Simulation summary

r2SCAN+rVV10 gives zinc blende cobalt monoselenide a cell volume (Z = 4) of 165.4 Å³ and a volume per atom of 20.68 Å³.
PBEsol predicts that YAlPAs (R3m) has a cell volume (hexagonal axes) of 632.1 Å³ and a number of formula units Z of 6.